Calculated properties

| compound | symmetry | case | method | d_max from Y to its first coordination shell [Å] | mean ε_trans [%] |
|---|---|---|---|---|---|
| YNi₂B₂ | Fddd | -2% uniaxial strain along [001] | r²SCAN | 3.540 | 0.823 |